Calculated properties

formula & space group & theory & result \\
\hline
Al₂Ga₂N₂PAs & Fmm2, #42 & SG4 & cell volume V 493.3 Å³; number of atoms in the cell 32; volume per atom 15.42 Å³ \\
AlNbC2 & P63mc & PET-OMAD-S (machine-learned potential) & cell volume 104.3 Å³; number of atoms in the cell 8; volume per atom 13.04 Å³ \\
Ba₂LaTaO₆ & P4/mmm, #123 & AM05 & volume of the unit cell (10 atoms) 164.4 Å³ \\
BaCaSi₄ & C222₁, #20 & SevenNet-0 (machine-learned potential) & unit-cell volume 564.2 Å³; number of formula units Z 4 \\